We ran r2SCAN+rVV10 on BaSb2F12 [P-1, no. 2] (T = 300 K) and found that its frequency at 50% cumulative lattice thermal conductivity is 44 1/cm and its frequency at 90% cumulative lattice thermal conductivity is 266 1/cm.

When BeSiAsP [Cc] (at 300 K) is calculated with r²SCAN, the frequency at 50% cumulative lattice thermal conductivity is 80 1/cm and the frequency at 90% cumulative lattice thermal conductivity is 146 1/cm.

When Sr4P2Se [Fd-3m] (at 600 K) is calculated with r2SCAN+rVV10, the frequency at 50% cumulative lattice thermal conductivity is 36 1/cm and the frequency at 90% cumulative lattice thermal conductivity is 101 1/cm.

When sodalite-type Ga3Li4Si3O12Cl (T = 300 K) is calculated with r²SCAN, the frequency at 50% cumulative lattice thermal conductivity is 51 1/cm and the frequency at 90% cumulative lattice thermal conductivity is 90 1/cm.

We ran r2SCAN+rVV10 on GaAuSe2 [P4_2/m, no. 84] (T = 300 K) and found that its frequency at 50% cumulative lattice thermal conductivity is 30 1/cm and its frequency at 90% cumulative lattice thermal conductivity is 115 1/cm.

When MgCu2SiSe4 [I-42m, no. 121] (T = 600 K) is calculated with r²SCAN, the frequency at 50% cumulative lattice thermal conductivity is 30 1/cm and the frequency at 90% cumulative lattice thermal conductivity is 83 1/cm.

When Bi2Ba2O5 [P2_1/c, no. 14] (T = 300 K) is calculated with r²SCAN, the frequency at 50% cumulative lattice thermal conductivity is 37 1/cm and the frequency at 90% cumulative lattice thermal conductivity is 281 1/cm.

We ran r2SCAN+rVV10 on Mn2PtS6 [C2/m] (at 600 K) and found that its frequency at 50% cumulative lattice thermal conductivity is 74 1/cm and its frequency at 90% cumulative lattice thermal conductivity is 140 1/cm.

We ran r2SCAN+U on V2SiO4 [Fd-3m] (at 600 K) and found that its frequency at 50% cumulative lattice thermal conductivity is 111 1/cm and its frequency at 90% cumulative lattice thermal conductivity is 241 1/cm.

When V3BaO8 [P-1, no. 2] (T = 600 K) is calculated with r2SCAN+U, the frequency at 50% cumulative lattice thermal conductivity is 52 1/cm and the frequency at 90% cumulative lattice thermal conductivity is 390 1/cm.

When BiGaAl2S6 [C2/c] (at 300 K) is calculated with r2SCAN+rVV10, the frequency at 50% cumulative lattice thermal conductivity is 38 1/cm and the frequency at 90% cumulative lattice thermal conductivity is 158 1/cm.

We ran r²SCAN on InGd3O6 [R-3, no. 148] (T = 600 K) and found that its frequency at 50% cumulative lattice thermal conductivity is 50 1/cm and its frequency at 90% cumulative lattice thermal conductivity is 125 1/cm.